## amorphous Hf16.67Si16.67O66.67, Cr substitutional on Si, ⟨…⟩ over sites
HSE06 results
remark: this method missed its lab check; a learned potential made the glass; often inside a band
Et − EV, vertical transition 0 → +1: -0.07 eV
vertical CTL (0 → +1) depth from the CBM: 5.99 eV
Et − EV, vertical transition -1 → -2: 6.15 eV
vertical CTL (-1 → -2) depth from the CBM: -0.21 eV